Calculated properties

Positive charge carriers (holes) in wurtzite SZn was studied in r²SCAN + spin-orbit coupling, where its maximum power factor per unit relaxation time (PF/τ) for Seebeck magnitudes ≥ 100 μV/K at room temperature equals 10 ×10¹⁰ W/(m K² s). Conduction electrons in InIrSe3 [R-3] was studied in r²SCAN + spin-orbit coupling (remark: The undoped crystal's own electrons and holes change the coefficient by 10 μV/K or more up to 10¹⁹ per cm³ at 600 K and up to 10¹⁹ at 900 K, and the second set's often at heavier doping and lower temperature too. Those values hang on the gap, and on giving electrons and holes the same relaxation time. r2SCAN usually makes a gap too narrow. HSE06 gives these bands a gap of 0.73 eV), where its maximum power factor per unit relaxation time (PF/τ) for Seebeck magnitudes ≥ 100 μV/K at room temperature equals 1.3 ×10¹⁰ W/(m K² s) and its maximum power factor per unit relaxation time (PF/τ) for Seebeck magnitudes ≥ 100 μV/K at 600 K equals 20 ×10¹⁰ W/(m K² s). Within hybrid DFT (HSE06), holes in HoP5 [P21/m] is found to have a (S²σ/τ)_max at room temperature of 5.1 ×10¹⁰ W/(m K² s), a (S²σ/τ)_max at T = 600 K of 16 ×10¹⁰ W/(m K² s) and a (S²σ/τ)_max at T = 900 K of 27 ×10¹⁰ W/(m K² s). Within r²SCAN + spin-orbit coupling, conduction electrons in C14H24Ag2F4O4S4 [P-1] (remark: The electrons are so heavy that they may hop rather than move in bands, which the calculation assumes) is found to have a (S²σ/τ)_max at room temperature of 3.5 ×10¹⁰ W/(m K² s), a (S²σ/τ)_max at T = 600 K of 2.6 ×10¹⁰ W/(m K² s) and a (S²σ/τ)_max at T = 900 K of 2.1 ×10¹⁰ W/(m K² s).